crystal; symmetry; theory; remark; result
ZrCuPb2; P4/nmm; PBEsol; -; unit cell volume (8 atoms) 169.2 Å³
ordered Ta0.5Nb0.5Sb; Imm2; PBEsol; -; unit cell volume (8 atoms) 165.4 Å³
ZnMo2O4; C2/m; r2SCAN+U; -; "unit cell volume 362.0 Å³; number of formula units Z 4"
PdNiGaAg; Cm; PBE; -; "unit cell volume (8 atoms) 118.3 Å³; volume per atom 14.79 Å³"
MgTaCo2; P4/mmm; HSE06; doubtful; unit cell volume (4 atoms) 60.25 Å³
GaSi2; P-3m1; r2SCAN; -; "unit cell volume 124.0 Å³; number of atoms in the cell 6"
BeF2; C2/c; r2SCAN; -; unit cell volume (Z = 12) 388.4 Å³
NiZrSe5; P-1; r2SCAN+rVV10; -; unit cell volume (70 atoms) 1605 Å³
VH; Cccm; PBEsol; -; "unit cell volume (8 atoms) 61.69 Å³; volume per atom 7.712 Å³"
CsRbV2N4; F-43m; BLYP; -; unit cell volume (32 atoms) 600.1 Å³
Sn2Sb2O5; P21/c; r2SCAN+rVV10; -; "unit cell volume 1102 Å³; number of atoms in the cell 72"
Y3AlO6; Cm; PBEsol; -; "unit cell volume (20 atoms) 277.9 Å³; volume per atom 13.89 Å³"
Au2ZnSiTe4; I-4; HSE06; -; unit cell volume (Z = 2) 468.6 Å³
CsBa2V3O10; P4/mmm; PBE+U; -; "unit cell volume 231.8 Å³; number of formula units Z 1"
Co3SnO6; R3; r2SCAN+U; -; "unit cell volume (hexagonal axes, Z = 3) 307.8 Å³; volume per atom 10.26 Å³"
NdFeSn; Amm2; PBE; -; "unit cell volume 535.2 Å³; number of atoms in the cell 24; volume per atom 22.30 Å³"
Mo2Al; Fm-3m; EAM (force field); -; "unit cell volume 223.4 Å³; number of atoms in the cell 12"
Hg7SeSTe5; Cm; Stillinger-Weber (force field); -; "unit cell volume (Z = 2) 881.7 Å³; volume per atom 31.49 Å³"
Ti2GaC; R3m; rMS-RPBEl; -; "unit cell volume (hexagonal axes, Z = 3) 165.5 Å³; volume per atom 13.80 Å³"
CaZnSe2; Cmmm; r2SCAN; -; unit cell volume (16 atoms) 482.9 Å³
K3AmF8; I4/mmm; r2SCAN; -; "unit cell volume 405.1 Å³; number of formula units Z 2"
CaSc2Pd3; P4/mmm; LDA; -; unit cell volume (6 atoms) 108.2 Å³
Ga2IBr; P-1; r2SCAN+D4; -; "unit cell volume 262.4 Å³; number of formula units Z 2"
Cu2CdSnSe2Te2; Fmm2; PBEsol; -; unit cell volume (Z = 4) 855.1 Å³